Ta3Ni2 [I4/mmm] was studied in PBEsol+DMFT, where its electronic specific-heat coefficient γ equals 9.215 mJ/(mol K²).
Within PBEsol+DMFT, SrNi₂Si₂ [I4/mmm, no. 139] is found to have an electronic specific-heat coefficient γ of 7.775 mJ/(mol K²).
Within PBEsol+DMFT, Cr₆InP [Pm3̄, no. 200] (in the unit cell of Cr₆AlP) is found to have an electronic specific-heat coefficient γ of 17.112 mJ/(mol K²).
TaTiCoIn [P4mm, no. 99] was studied in PBEsol+DMFT, where its electronic specific-heat coefficient γ equals 15.812 mJ/(mol K²).
Within PBEsol+DMFT, ZrTiV₂Mo₄N₈ [C2/m, no. 12] is found to have an electronic specific-heat coefficient γ of 22.96 mJ/(mol K²).
D022 NbAl₃ was studied in PBEsol+DMFT, where its electronic specific-heat coefficient γ equals 1.536 mJ/(mol K²).
Within PBEsol+DMFT, CaPdCuGa₂ [I4̄m2, no. 119] (external pressure of 10 GPa) is found to have an electronic specific-heat coefficient γ of 5.610 mJ/(mol K²).
ScNiGe [P6₃mc, no. 186] was studied in PBEsol+DMFT, where its electronic specific-heat coefficient γ equals 8.505 mJ/(mol K²).